At the r2SCAN level, PrPaC₂(011̄8) surface (R3̄m, No. 166) shows a WF of 2.24 eV.

According to HSE06, RbNaPuCl₆ (P3̄1c, No. 163) has a calculated E_gap of 2.96 eV.

At the r2SCAN level, TaNb3In (C2/m) shows an intensity reflection coefficient at 450 nm of 53 %, an intensity reflection coefficient at 550 nm of 58 %, an intensity reflection coefficient at 633 nm of 59 % and an intensity reflection coefficient at 650 nm of 60 %.

In the lab, Mg2SiO4 (forsterite, Pnma) shows an optical gap of 7.5 eV (single crystal, onset of absorption, possibly excitonic, band gap may be higher, optical transmission). According to GW (G0W0 from r2SCAN), magnesium orthosilicate (Cmc2₁, No. 36) has a calculated largest Eg near the Fermi energy of 7.680 eV and a calculated energy separation between the highest filled and lowest empty states of 7.680 eV.

According to r2SCAN, ordered Cs₀.₆₂₅Rb₀.₃₇₅F (R3̄m, No. 166) has an electron density-of-states effective mass of 0.44 m₀, an effective density of states in the conduction band at 300 K of 7.4e+18 per cm³, an energy difference between the first and second conduction bands of 0.16 eV, a hole mass of 2.4 m₀, a mdh* of 12 m₀ and a VB effective density of states at 300 K of 1e+21 per cm³.

According to r2SCAN+rVV10 with HSE06 band edges, Mg on Sn's site in α-SnSe (Pnma) (in the growth that favours it most) has a formation energy for EF in the middle of the band gap of 0.92 eV.

At the HSE06 level, triclinic CaGe₂O₅ shows a calculated lowest direct bandgap of 4.611 eV.

At the HSE06 level, Pt₄Cd₃Al (I4/mmm, No. 139) (remark: doubtful) shows a bulk modulus K of 163 GPa.